Simulation summary

Q: What does r²SCAN give for Heusler Fe2CrAl?
A: The plasma energy ħω_p is 3.45 eV, the rms electron group velocity at EF is 3.17 ×10⁵ m/s and the bulk resistivity × electron mean free path is 14.4 ×10⁻¹⁶ Ω m².

Q: What does r²SCAN give for ScHfPt4Ga2 intermetallic (P-6m2, #187)?
A: The plasma energy ħω_p is 4.64 eV, the rms electron group velocity at EF is 5.64 ×10⁵ m/s, the bulk resistivity × electron mean free path is 14.1 ×10⁻¹⁶ Ω m², the minimum plasma energy ħω_p is 2.85 eV, the ħω_p (max) is 5.31 eV and the product of bulk resistivity and mean free path (ρ0λ) along the optimal axis is 10.8 ×10⁻¹⁶ Ω m².

Q: What does r²SCAN give for Ba2RhAu intermetallic (Amm2, #38)?
A: The plasma energy ħω_p is 1.69 eV, the rms electron group velocity at EF is 4.08 ×10⁵ m/s, the bulk resistivity × electron mean free path is 73.4 ×10⁻¹⁶ Ω m², the minimum plasma energy ħω_p is 1.28 eV, the ħω_p (max) is 2.23 eV and the product of bulk resistivity and mean free path (ρ0λ) along the optimal axis is 44.5 ×10⁻¹⁶ Ω m².

Q: What does r²SCAN give for ZrTaZn4 intermetallic (F-43m, #216)?
A: The plasma energy ħω_p is 2.85 eV, the rms electron group velocity at EF is 3.00 ×10⁵ m/s and the bulk resistivity × electron mean free path is 20.4 ×10⁻¹⁶ Ω m².

Q: What does r²SCAN give for Zr8Rh3Ag intermetallic (P4/mmm, #123)?
A: The plasma energy ħω_p is 3.41 eV, the rms electron group velocity at EF is 3.77 ×10⁵ m/s, the bulk resistivity × electron mean free path is 17.1 ×10⁻¹⁶ Ω m², the minimum plasma energy ħω_p is 2.13 eV, the ħω_p (max) is 3.90 eV and the product of bulk resistivity and mean free path (ρ0λ) along the optimal axis is 13.1 ×10⁻¹⁶ Ω m².

Task: estimate the r2SCAN+U result for the calcium nickel platinum oxide Ca2NiPtO6 (P2_1/c, #14).
Answer: plasma energy ħω_p 1.16 eV, rms electron group velocity at EF 1.21 ×10⁵ m/s, bulk resistivity × electron mean free path 49.2 ×10⁻¹⁶ Ω m², minimum plasma energy ħω_p 1.00 eV, ħω_p (max) 1.29 eV and product of bulk resistivity and mean free path (ρ0λ) along the optimal axis 40.6 ×10⁻¹⁶ Ω m²

Task: estimate the r²SCAN result for Sc3Pd2 (P4/mbm).
Answer: plasma energy ħω_p 2.51 eV, rms electron group velocity at EF 2.67 ×10⁵ m/s, bulk resistivity × electron mean free path 21.9 ×10⁻¹⁶ Ω m², minimum plasma energy ħω_p 2.13 eV, ħω_p (max) 3.14 eV and product of bulk resistivity and mean free path (ρ0λ) along the optimal axis 14.5 ×10⁻¹⁶ Ω m²

Task: estimate the r²SCAN result for Y2InSn intermetallic (Amm2, #38).
Answer: plasma energy ħω_p 3.36 eV, rms electron group velocity at EF 4.19 ×10⁵ m/s, bulk resistivity × electron mean free path 19.2 ×10⁻¹⁶ Ω m², minimum plasma energy ħω_p 2.09 eV, ħω_p (max) 4.57 eV and product of bulk resistivity and mean free path (ρ0λ) along the optimal axis 10.4 ×10⁻¹⁶ Ω m²